ζ′-SnAu5
functional: LDA
lowest optical phonon frequency at Γ (imaginary shown as negative): 49.23 cm-1

GaPt2Ca8 (space group #12)
functional: r2SCAN
orbital-resolved DOS at EF for Ca 3d (eV⁻¹ per Ca atom): 0.44
orbital-resolved DOS at EF for Pt 5d (eV⁻¹ per Pt atom): 0.066
orbital-resolved DOS at EF for Ga 4s (eV⁻¹ per Ga atom): 0.018
orbital-resolved DOS at EF for Ga 4p (eV⁻¹ per Ga atom): 1.21